Compound	Symmetry	Case	Functional	Remark	Result
Mo4W3Al	Pmmm, no. 47	on the lattice of Ta4W3Al	r²SCAN	-	DOS near E_F (about ±0.2 eV) 0.796 states/eV per atom
Ru2PtNiAl4	P4mm, no. 99	(110) surface, 8.5 Å film	GGA-PBEsol	doubtful	DOS near E_F (about ±0.2 eV) 0.517 states/eV per atom
IrPt4	I4/m, no. 87	-	HSE	-	DOS near E_F (about ±0.2 eV) 0.998 states/eV per atom; VRH shear modulus G 66.74 GPa; E_Hill 186.4 GPa; elastic modulus C11 401.0 GPa; elastic modulus C12 246.6 GPa; elastic modulus C13 252.7 GPa
B19 WIr	-	+1.6% biaxial strain in the (001) plane, other dimensions held	r2SCAN+SOC	-	DOS near E_F (about ±0.2 eV) 0.607 states/eV per atom; mean carrier speed at the Fermi energy 5.253 10⁵ m/s; strain energy 20.07 meV/atom; mean in-plane stress (negative in compression) 13.01 GPa
Sr2Au2Bi	Cmmm, no. 65	-	mBEEF	-	DOS near E_F (about ±0.2 eV) 0.269 states/eV per atom
VWAl	P3m1, no. 156	(11-20) surface, 8.7 Å film	MS0	-	DOS near E_F (about ±0.2 eV) 0.836 states/eV per atom
SrCu2GeO4	I-42m, no. 121	-	GGA-PBEsol	-	DOS near E_F (about ±0.2 eV) 0.173 states/eV per atom
MgRh4Al3	Cmmm, no. 65	+0.5% biaxial strain in the (001) plane	GGA-PBEsol	-	DOS near E_F (about ±0.2 eV) 0.180 states/eV per atom; strain energy 0.656 meV/atom; mean in-plane stress (negative in compression) 1.772 GPa
Sr3InO	Pm-3m, no. 221	-	GGA-PBEsol	-	DOS near E_F (about ±0.2 eV) 0.978 states/eV per atom; VRH shear modulus G 17.72 GPa; E_Hill 46.68 GPa; elastic modulus C11 51.07 GPa; elastic modulus C12 38.37 GPa; elastic modulus C44 34.14 GPa
C15 ZrCo2	-	+1.6% uniaxial strain along [001], other dimensions held	TM	-	DOS near E_F (about ±0.2 eV) 1.290 states/eV per atom; strain energy 3.282 meV/atom; longitudinal stress in uniaxial tension (+) or compression (−) 4.847 GPa
LaCe2SnO	P4/mmm	-	r²SCAN	-	DOS near E_F (about ±0.2 eV) 1.322 states/eV per atom; spin polarisation near the Fermi level 37.44 %; largest atomic spin magnetic moment 0.961 μ_B
LaCuGa2Al4	P4/mmm, no. 123	-	r2SCAN+SOC	-	DOS near E_F (about ±0.2 eV) 0.228 states/eV per atom
BaNi2Ga2	I4/mmm, no. 139	-	r2SCAN+rVV10	-	DOS near E_F (about ±0.2 eV) 0.611 states/eV per atom
Y5Ga	P4/mmm, no. 123	-	r²SCAN	-	DOS near E_F (about ±0.2 eV) 1.244 states/eV per atom; direction-averaged Drude plasma frequency 2.844 eV; ω_p (basal plane) 2.997 eV; (ρλ)_avg over directions 16.74 10⁻¹⁶ Ω m²; in-plane ρλ product 15.55 10⁻¹⁶ Ω m²; ρλ figure of merit for c-axis transport 19.75 10⁻¹⁶ Ω m²
SbSe2	P-3m1	sheet, 2 layers	r2SCAN+D3(BJ)	-	DOS near E_F (about ±0.2 eV) 0.531 states/eV per atom
La5Ag4Al	P4/mmm, no. 123	-	r²SCAN	-	DOS near E_F (about ±0.2 eV) 0.834 states/eV per atom